Computed values

When HfVAu₄(101) [P4/mmm, #123] (film 6.4 angstroms in thickness) is calculated with PBEsol+DMFT, the electronic specific-heat coefficient γ is 13.560 mJ/(mol K²).
We ran PBEsol+DMFT on NbAu₄(101) [I4/m, #87] (film 10.5 angstroms in thickness) and found that its electronic specific-heat coefficient γ is 9.295 mJ/(mol K²).